DFT results

formula, space group, theory, remark, "orientationally averaged electronic relative permittivity εr,∞", n∞ (orientational average)
Ca4PNBr2, P2/m, DFT-PBEsol, doubtful, 5.649, 2.377